Compound  Symmetry  Theory  Result
TiRu$_{2}$Al intermetallic  P4/mmm  GGA-PBEsol  ρ$_{0λ}$ within the basal plane 10.84 10⁻¹⁶ Ω m²; product of resistivity and electron mean free path along the c direction 7.556 10⁻¹⁶ Ω m²
ordered YAs$_{0.25}$P$_{0.75}$  R$\bar{3}$m  r2SCANh  volume per atom 23.3 Å³/atom
NbSiC2  P3m1  PET-MAD-S 1.6 (machine-learned potential)  wavenumber of the lowest-lying optical phonon at the Brillouin zone centre (negative if imaginary) 106.7 cm⁻¹
Re2Te3S  P-1  r2SCAN+rVV10  volume per atom 24.2 Å³/atom